- Mg2Sc2MoWO8 in C2/m, No. 12, uniaxially strained by +0.75% along [010]: HSE06 (remark: not the ground state; without LO-TO splitting) highest-frequency Γ mode without LO–TO splitting 658 cm⁻¹
- barium hexafluorophosphate (Ba(PF6)2) in P1, No. 1: r²SCAN and r²SCAN+rVV10 (remark: signs depend on the cell's orientation) Pockels coefficient r13 -0.03 pm/V, Pockels coefficient r33 0.02 pm/V, Pockels coefficient r51 -0.01 pm/V, Pockels coefficient r43 0.00 pm/V, Pockels coefficient r42 0.00 pm/V, Pockels coefficient r53 0.00 pm/V